Calculated properties

Mg4Pr5Mn2 (space group Pbam) was studied in DFT-PBE, where its volume of the conventional unit cell (22 atoms) equals 607.2 Å³.

GaInB2P4 (space group #38) was studied in DFT-r2SCAN, where its volume of the conventional unit cell equals 269.1 Å³ and its number of formula units Z equals 2.

Zn6CoLa (space group #123) was studied in PET-OMat-S (machine-learned potential) (remark: not the ground state), where its volume of the conventional unit cell (Z = 1) equals 144.7 Å³ and its volume per atom equals 18.09 Å³.

ZnCsH3 (space group #71) was studied in r2SCAN+rVV10, where its volume of the conventional unit cell equals 421.2 Å³ and its number of formula units Z equals 4.

Within optB86b-vdW, Pb2O3 (space group #161) is found to have a volume of the conventional unit cell (hexagonal axes) of 468.0 Å³, a number of atoms in the cell of 30 and a volume per atom of 15.60 Å³.

AsPO4 (space group #63) was studied in DFT (LDA) (remark: doubtful: it relaxed to a cell whose proportions differ from the given one's by over 8%), where its volume of the conventional unit cell equals 288.9 Å³ and its number of formula units Z equals 4.

K2Fr2OBr2 (space group #139) was studied in rSCAN, where its volume of the conventional unit cell equals 516.8 Å³ and its number of formula units Z equals 2.

sinoite (Si2N2O) was studied in PET-OMAD-S (machine-learned potential), where its volume of the conventional unit cell equals 239.9 Å³ and its number of atoms in the cell equals 20.

CdI2-type SnSe2 was studied in optB86b-vdW, where its volume of the conventional unit cell (Z = 1) equals 78.69 Å³.

Within HSE06+D3(BJ), Bi2S2Te (space group C2/m) is found to have a volume of the conventional unit cell (Z = 2) of 272.1 Å³.

Cs2CuAuI6 (space group I4/mmm) was studied in DFT-r2SCAN, where its volume of the conventional unit cell equals 826.7 Å³ and its number of atoms in the cell equals 20.

W2Te3O15 (space group #167) was studied in DFT-r2SCAN, where its volume of the conventional unit cell (hexagonal axes) equals 1439 Å³, its number of formula units Z equals 6 and its volume per atom equals 11.99 Å³.

LaTiNi2 (space group Amm2) was studied in DFT-HSE06, where its volume of the conventional unit cell (8 atoms) equals 144.1 Å³.

Within DFT-r2SCAN, Rh3BiS6 (space group #163) is found to have a volume of the conventional unit cell (Z = 2) of 421.8 Å³.

Within r2SCAN+rVV10, Sn2RbCsO3 (space group #166) is found to have a volume of the conventional unit cell (hexagonal axes, Z = 3) of 508.8 Å³.

Within DFT-r2SCAN, Rh4La2Sb3 (space group #64) is found to have a volume of the conventional unit cell of 742.7 Å³ and a number of formula units Z of 4.

ScGdO3 (space group #185) was studied in DFT-r2SCAN, where its volume of the conventional unit cell equals 412.8 Å³, its number of formula units Z equals 6 and its volume per atom equals 13.76 Å³.

Al2InN3 (space group #119) was studied in SevenNet-l3i5 (machine-learned potential), where its volume of the conventional unit cell equals 147.1 Å³, its number of formula units Z equals 2 and its volume per atom equals 12.26 Å³.

Within PET-MAD-S 1.6+D3(BJ) (machine-learned potential), löllingite-type RuAs2 is found to have a volume of the conventional unit cell (Z = 2) of 99.86 Å³.

PtZrS4 (space group #10) was studied in PBE+D3(BJ), where its volume of the conventional unit cell equals 117.8 Å³ and its number of formula units Z equals 1.

tetragonal perovskite Ti2BiKO6 was studied in DFT-r2SCAN, where its volume of the conventional unit cell (10 atoms) equals 118.7 Å³.

Within DFT-PBEsol, Al3InAsPSb2 (space group #24) is found to have a volume of the conventional unit cell of 850.7 Å³ and a number of atoms in the cell of 32.

Mn2BeCs2Te4 (space group #132) was studied in r2SCAN+rVV10, where its volume of the conventional unit cell equals 608.2 Å³ and its number of atoms in the cell equals 18.

BaCa3Zn4Ge4 (space group C2/m) was studied in DFT-r2SCAN, where its volume of the conventional unit cell (24 atoms) equals 556.6 Å³.

cubic perovskite CaSnO3 (space group Pm-3m) was studied in revPBE, where its volume of the conventional unit cell equals 68.10 Å³, its number of formula units Z equals 1 and its volume per atom equals 13.62 Å³.

NaTaO6S (space group #140) was studied in DFT-r2SCAN, where its volume of the conventional unit cell equals 1935 Å³, its number of formula units Z equals 16 and its volume per atom equals 13.44 Å³.

Al2CuAg (space group #160) was studied in PET-OMat-S (machine-learned potential), where its volume of the conventional unit cell (hexagonal axes, Z = 3) equals 182.6 Å³ and its volume per atom equals 15.21 Å³.

Within DFT-r2SCAN, Ga2Zn2MgSr (space group #12) is found to have a volume of the conventional unit cell of 247.1 Å³ and a number of formula units Z of 2.

Within r2SCAN+rVV10, SmNa3Br6 (space group #148) is found to have a volume of the conventional unit cell (hexagonal axes, 30 atoms) of 927.0 Å³.

Within PBE+U, RbCoFeF6 (space group C2/m) is found to have a volume of the conventional unit cell of 581.4 Å³ and a number of formula units Z of 4.

Within DFT-PBE, Heusler GaMnCo2 (space group #225) is found to have a volume of the conventional unit cell of 186.4 Å³ and a number of atoms in the cell of 16.

La2PbBr2 (space group #166) was studied in r2SCAN+rVV10, where its volume of the conventional unit cell (hexagonal axes, 15 atoms) equals 538.6 Å³ and its volume per atom equals 35.91 Å³.